{"formula": "GaAlSb2", "sg": "P-4m2", "case": "Ga vacancy", "xc": "r2SCAN+rVV10 with HSE06 band edges", "no. of unpaired electrons for defect charge +1": 0.00, "no. of unpaired electrons for defect charge -1": 0.00, "no. of unpaired electrons for defect charge -2": 1, "no. of unpaired electrons for defect charge -3": 0.00}
{"formula": "Ba3Te2O9", "sg": "P63/mmc", "case": "N_O, site multiplicity 6, Wyckoff letter h, frac. coords 0.86 0.71 0.25", "xc": "r2SCAN with HSE06 band edges", "no. of unpaired electrons for defect charge +1": 0.00, "no. of unpaired electrons for defect charge 0": 1, "no. of unpaired electrons for defect charge -1": 0.00}